First-principles data

- CrSeI [Cmcm]: HSE06 calculated lowest direct bandgap 1.00 eV